DFT results

With r²SCAN+rVV10, we obtain for CsTlZrCl6 in P-31c, No. 163 a ΔH_f of -2.03 eV per atom. With DD-RSH-CAM, we obtain for N on O's site in Sr2ZnMoO6 in I4/m (site 4e at 0 0 0.26) a (+2/+3) level relative to the valence band maximum of 2.10 eV and a (+2/+3) level's depth below the conduction band minimum of 2.60 eV. Calculations on TlMnGeCl6 in P312, No. 149 with r²SCAN+U+rVV10 yield a hull distance of 123 meV/atom, a D_calc of 3.61 g/cc and an E_form (SOC) of -1.122 eV per atom. With HSE06 hybrid DFT, we obtain for Mg on V's site in Mg2VN3 in Cmc21 a (+2/+3) level relative to the valence band maximum of 0.31 eV and a (+2/+3) level's depth below the conduction band minimum of 2.74 eV. With r²SCAN+U shifted to the HSE06 gap, we obtain for CsFeF3 in Cmmm, No. 65 a refractive index at 589 nm for light polarized along a of 1.63, a refractive index along the b axis at 589 nm of 1.61 and a refractive index along the c axis at 589 nm of 1.62. With r2SCAN meta-GGA, we obtain for Ba2Ca(HPO4)2(H2PO4)2(010) in P21/c, No. 14 (outermost layer H, subsurface O, O, PO and H) an E_surf of 0.47 J/m^2. With r²SCAN+rVV10 with HSE06 band edges, we obtain for Tm on K's site in K3NbSe4 in Pnma (site 8d at 0.06 0.55 0.29) (remark: further charges may be stable; 4f levels left out) a (+1/+2) level relative to the valence band maximum of 1.10 eV, a (+1/+2) level's depth below the conduction band minimum of 1.56 eV, a (0/+1) level relative to the valence band maximum of 2.08 eV and a (0/+1) level's depth below the conduction band minimum of 0.57 eV. Calculations on γ-TiCu (+3% shear strain between [100] and [001]) with EAM (force field) yield a lowest zone-center optical phonon frequency (negative if imaginary) of 164.7 1/cm. Calculations on the Bi(0001)–Pb-terminated PbTiO3(100) interface with r²SCAN+rVV10 with HSE06 band edges yield an n-SBH of 1.97 eV. With r2SCAN meta-GGA, we obtain for Li4Al3Si3O12Cl in P-43n, No. 218 a frequency of the highest polar LO mode of 1051 1/cm. With r²SCAN+rVV10, we obtain for NbS2BrCl in P-1, No. 2 a second-order elastic constant C45 of -0.7 GPa, a second-order elastic constant C46 of -0.9 GPa and a second-order elastic constant C56 of 0.7 GPa. With DFT (PBEsol), we obtain for W substituting for Zr (site 1 of 2) in ScHfZr6 in P-6m2 (1 in 18) an average DOS within approximately ±0.4 eV of the Fermi level of 1.047 states/eV per atom.